Calculated properties

compound & symmetry & functional & E$_{form}$ [eV per atom] \\
\hline
ScZr3Ir2 & Pmc21 & r²SCAN & -0.8 \\
F5 Mn1 Sr1 & C2/c, #15 & r2SCAN+U & -3.4 \\
F6 K2 Na1 Np1 & P2$_1$/c, #14 & r²SCAN & -3.4 \\
C3 Sc4 W2 Zn3 & C2/c, #15 & r²SCAN & -0.5 \\